## Co6Ir6Mo3Nb (space group Imm2)
PET-OMat-S (machine-learned potential) results
cell volume V (Z = 2): 430.4 Å³

## Cu3In2 (space group R-3m)
DFT (r2SCAN) results
unit cell volume (hexagonal axes, 15 atoms): 254.8 Å³

## GaCuY2 (space group Fm-3m)
DFT (PBEsol) results
volume of the conventional unit cell (16 atoms): 340.1 Å³

## SnHfO4 (space group Pmn21)
DFT (PBEsol) results
unit cell volume: 147.4 Å³
number of formula units Z: 2